formula  space group  theory  conventional cell volume (hexagonal axes, 30 atoms) [Å³]
ordered Sn0.4Si0.4Ge0.2  R3m  PBEsol  782.0